1. YSc2AuC in P4/mmm: r2SCAN unscreened Drude plasma energy 2.96 eV, lowest principal unscreened plasma frequency 2.00 eV, lowest plasmon excitation energy 12.83 eV, percentage of solar radiation absorbed by an opaque slab 54 %, luminous transmittance T_lum for a 10 nm thin film 32 %, energy width ΔE of the hyperbolic window 0.00 eV
2. Sc3Ag2 in I4/mmm: r2SCAN unscreened Drude plasma energy 3.40 eV, lowest principal unscreened plasma frequency 1.57 eV, lowest plasmon excitation energy 11.39 eV, −ε′/ε″ (633 nm) 0.13, percentage of solar radiation absorbed by an opaque slab 43 %, luminous transmittance T_lum for a 10 nm thin film 37 %
3. Ba₂MgAl₃Sn₄ in P4̄m2, #115: r2SCAN unscreened Drude plasma energy 4.72 eV, lowest principal unscreened plasma frequency 0.95 eV, lowest plasmon excitation energy 11.68 eV, percentage of solar radiation absorbed by an opaque slab 42 %, luminous transmittance T_lum for a 10 nm thin film 17 %, energy width ΔE of the hyperbolic window 0.65 eV
4. La₂In in Cmcm, #63: r2SCAN unscreened Drude plasma energy 3.34 eV, lowest principal unscreened plasma frequency 2.76 eV, lowest plasmon excitation energy 10.94 eV, −ε′/ε″ (633 nm) 0.32, percentage of solar radiation absorbed by an opaque slab 35 %, luminous transmittance T_lum for a 10 nm thin film 21 %
5. Y₆CO₃N₂ in C2/m, #12: r2SCAN unscreened Drude plasma energy 4.98 eV, lowest principal unscreened plasma frequency 4.86 eV, lowest plasmon excitation energy 1.98 eV, width of the transparency window above the plasmon 0.32 eV, −ε′/ε″ (633 nm) 0.21, percentage of solar radiation absorbed by an opaque slab 44 %
6. CaLaZn₃ in Cmcm, #63: r2SCAN unscreened Drude plasma energy 3.11 eV, lowest principal unscreened plasma frequency 2.27 eV, lowest plasmon excitation energy 11.80 eV, −ε′/ε″ (633 nm) 0.92, percentage of solar radiation absorbed by an opaque slab 33 %, luminous transmittance T_lum for a 10 nm thin film 37 %
7. Na₂Sn₃Te₆ in C2/m, #12: r²SCAN+rVV10 unscreened Drude plasma energy 3.11 eV, lowest principal unscreened plasma frequency 1.85 eV, lowest plasmon excitation energy 14.47 eV, percentage of solar radiation absorbed by an opaque slab 65 %, luminous transmittance T_lum for a 10 nm thin film 47 %, energy width ΔE of the hyperbolic window 0.24 eV
8. La₂CoZnIn in P4/mmm, #123: r2SCAN unscreened Drude plasma energy 3.89 eV, lowest principal unscreened plasma frequency 3.62 eV, lowest plasmon excitation energy 11.76 eV, −ε′/ε″ (633 nm) 0.32, percentage of solar radiation absorbed by an opaque slab 38 %, luminous transmittance T_lum for a 10 nm thin film 29 %
9. Y₂Cu₃Ag in P4mm, #99: r2SCAN unscreened Drude plasma energy 4.34 eV, lowest principal unscreened plasma frequency 3.49 eV, lowest plasmon excitation energy 11.02 eV, percentage of solar radiation absorbed by an opaque slab 48 %, luminous transmittance T_lum for a 10 nm thin film 27 %, energy width ΔE of the hyperbolic window 0.00 eV
10. Sc₂CuIn in Fm3̄m, #225: r2SCAN unscreened Drude plasma energy 3.17 eV, lowest plasmon excitation energy 12.72 eV, percentage of solar radiation absorbed by an opaque slab 50 %, luminous transmittance T_lum for a 10 nm thin film 33 %, average imaginary part of the interband relative permittivity (800–2500 nm) 24
11. Ni₃Cu₃Al₂ in Pmmm, #47: r2SCAN unscreened Drude plasma energy 4.68 eV, lowest principal unscreened plasma frequency 3.64 eV, lowest plasmon excitation energy 18.40 eV, −ε′/ε″ (633 nm) 0.51, percentage of solar radiation absorbed by an opaque slab 35 %, luminous transmittance T_lum for a 10 nm thin film 30 %
12. YAgZn4 in F-43m: r2SCAN unscreened Drude plasma energy 5.38 eV, lowest plasmon excitation energy 11.81 eV, −ε′/ε″ (633 nm) 0.53, percentage of solar radiation absorbed by an opaque slab 34 %, luminous transmittance T_lum for a 10 nm thin film 20 %, average imaginary part of the interband relative permittivity (800–2500 nm) 33
13. Ir2Cu3 in R-3m: r2SCAN unscreened Drude plasma energy 6.57 eV, lowest principal unscreened plasma frequency 6.10 eV, lowest plasmon excitation energy 20.84 eV, −ε′/ε″ (633 nm) 0.73, percentage of solar radiation absorbed by an opaque slab 25 %, luminous transmittance T_lum for a 10 nm thin film 17 %
14. Hf₈C₃N₄ in C2/m, #12: r2SCAN unscreened Drude plasma energy 3.91 eV, lowest principal unscreened plasma frequency 3.64 eV, −ε′/ε″ (633 nm) 0.25, percentage of solar radiation absorbed by an opaque slab 43 %, luminous transmittance T_lum for a 10 nm thin film 34 %, average imaginary part of the interband relative permittivity (800–2500 nm) 35
15. BaPdCuGa2 in P4/nmm: r2SCAN unscreened Drude plasma energy 4.61 eV, lowest principal unscreened plasma frequency 3.21 eV, lowest plasmon excitation energy 10.97 eV, −ε′/ε″ (633 nm) 1.0, percentage of solar radiation absorbed by an opaque slab 33 %, luminous transmittance T_lum for a 10 nm thin film 37 %
16. Sr₂AuSn₆ in Amm2, #38: r2SCAN unscreened Drude plasma energy 4.45 eV, lowest principal unscreened plasma frequency 1.57 eV, lowest plasmon excitation energy 12.42 eV, −ε′/ε″ (633 nm) 0.20, percentage of solar radiation absorbed by an opaque slab 36 %, luminous transmittance T_lum for a 10 nm thin film 26 %
17. AuAsTe in Cm, #8: r²SCAN+rVV10 unscreened Drude plasma energy 5.40 eV, lowest principal unscreened plasma frequency 4.22 eV, lowest plasmon excitation energy 12.23 eV, −ε′/ε″ (633 nm) 0.49, percentage of solar radiation absorbed by an opaque slab 33 %, luminous transmittance T_lum for a 10 nm thin film 26 %
18. LaZrPd₂ in P4/mmm, #123: r2SCAN unscreened Drude plasma energy 4.93 eV, lowest principal unscreened plasma frequency 3.86 eV, lowest plasmon excitation energy 11.16 eV, −ε′/ε″ (633 nm) 0.06, percentage of solar radiation absorbed by an opaque slab 42 %, luminous transmittance T_lum for a 10 nm thin film 32 %
19. Y₂Zn₂Al in Cmmm, #65: r2SCAN unscreened Drude plasma energy 4.33 eV, lowest principal unscreened plasma frequency 3.40 eV, lowest plasmon excitation energy 13.38 eV, −ε′/ε″ (633 nm) 0.19, percentage of solar radiation absorbed by an opaque slab 42 %, luminous transmittance T_lum for a 10 nm thin film 33 %
20. TaNi2Cu in Pmmn: r2SCAN unscreened Drude plasma energy 3.93 eV, lowest principal unscreened plasma frequency 3.47 eV, lowest plasmon excitation energy 15.75 eV, percentage of solar radiation absorbed by an opaque slab 44 %, luminous transmittance T_lum for a 10 nm thin film 16 %, energy width ΔE of the hyperbolic window 0.00 eV
21. Sc₃SnTe₂ in C2/m, #12: r²SCAN+rVV10 unscreened Drude plasma energy 3.54 eV, lowest principal unscreened plasma frequency 3.45 eV, lowest plasmon excitation energy 15.98 eV, percentage of solar radiation absorbed by an opaque slab 58 %, luminous transmittance T_lum for a 10 nm thin film 38 %, energy width ΔE of the hyperbolic window 0.00 eV
22. Y₂Ti₂Ge₂N in I4/mmm, #139: r2SCAN unscreened Drude plasma energy 2.81 eV, lowest principal unscreened plasma frequency 2.42 eV, lowest plasmon excitation energy 16.18 eV, percentage of solar radiation absorbed by an opaque slab 51 %, luminous transmittance T_lum for a 10 nm thin film 26 %, energy width ΔE of the hyperbolic window 0.00 eV
23. Y2NiRhB2N2 in P-4m2: r2SCAN unscreened Drude plasma energy 4.38 eV, lowest principal unscreened plasma frequency 4.13 eV, lowest plasmon excitation energy 10.47 eV, percentage of solar radiation absorbed by an opaque slab 51 %, luminous transmittance T_lum for a 10 nm thin film 50 %, energy width ΔE of the hyperbolic window 0.00 eV
24. Zr2Rh3Cu4 in C2/m: r2SCAN unscreened Drude plasma energy 3.34 eV, lowest principal unscreened plasma frequency 3.24 eV, lowest plasmon excitation energy 13.20 eV, percentage of solar radiation absorbed by an opaque slab 43 %, luminous transmittance T_lum for a 10 nm thin film 17 %, energy width ΔE of the hyperbolic window 0.00 eV